DFT results

| Compound | Space group | Theory | Computed minimum vertical band gap [eV] |
|---|---|---|---|
| monoclinic BiSb$_{2}$ScSe$_{2}$Te$_{4}$ | Pm | HSE06+D3(BJ) | 1.195 |